Compound	Space group	Theory	Result
Ag₂Cu₄AsPS₈	Pm	PET-OMat-S (machine-learned potential)	unit cell volume (16 atoms) 310.2 Å³
B2 TaRu	Pm3̄m	DFT-PBEsol	unit cell volume (2 atoms) 30.97 Å³
Ag8Mg16Ga7AlTe32	I-42m	HSEsol	cell volume 4022 Å³; number of formula units Z 2
anti-K2NiF4-type Ba₄Sb₂O	-	r2SCAN+rVV10	cell volume V 502.2 Å³; number of atoms in the cell 14
CGe8Si3	P3m1	HSEsol	volume of the conventional unit cell 237.1 Å³; number of formula units Z 1; volume per atom 19.75 Å³
Ta4Cr3	P6/mmm	HISS+SOC	cell volume 106.1 Å³; number of formula units Z 1; volume per atom 15.16 Å³
Pd₅CdP	P4/mmm	DFT-PBEsol	volume of the conventional unit cell (7 atoms) 105.8 Å³
Hf₄AsN₄Te	Pmma	DFT-r2SCAN	unit cell volume (Z = 2) 313.8 Å³; volume per atom 15.69 Å³
Li3AgTe2	Pn-3m	r2SCAN+rVV10	volume of the conventional unit cell (12 atoms) 279.4 Å³
rock-salt InN	-	rVV10	cell volume V 106.1 Å³; number of atoms in the cell 8
MoZn	P2₁/m	DFT-r2SCAN	unit cell volume (4 atoms) 58.88 Å³; volume per atom 14.72 Å³
CsMnF₂	P4/mmm	r2SCAN+U	conventional cell volume (Z = 2) 163.8 Å³
RuWO5	Amm2	DFT-PBEsol	volume of the conventional unit cell (Z = 2) 179.4 Å³
CaCu5-type LaCo₅	-	DFT-PBE	unit cell volume (6 atoms) 86.99 Å³
ZnMn₃Al₈O₁₆	P4̄m2	r2SCAN+U	unit-cell volume 273.3 Å³; number of formula units Z 1
Ti₄Co₅Ag	P4/mmm	DFT-PBEsol	unit cell volume 127.5 Å³; number of formula units Z 1
Hf2InC MAX phase	P63/mmc	r2SCAN+D3	volume of the conventional unit cell 139.0 Å³; number of atoms in the cell 8
IrCu	P6̄m2	DFT-PBE	unit cell volume 27.10 Å³; number of formula units Z 1
Li₃P	Pm3̄n	revTPSS	volume of the unit cell (Z = 2) 108.0 Å³; volume per atom 13.50 Å³
CsNb₂I₇	Fdd2	r2SCAN+rVV10	unit cell volume 2972 Å³; number of atoms in the cell 80
YScO₃	P2/m	DFT-PBEsol	unit cell volume 121.6 Å³; number of atoms in the cell 10; volume per atom 12.16 Å³
Ir₅Pt₃	P4/mmm	DFT-PBEsol	conventional cell volume (8 atoms) 115.5 Å³
WGa	Cmcm	PET-MAD-S 1.6 (machine-learned potential)	unit cell volume (Z = 4) 119.5 Å³; volume per atom 14.94 Å³
W₆Mo	C2/m	EAM (force field)	unit cell volume 222.1 Å³; number of atoms in the cell 14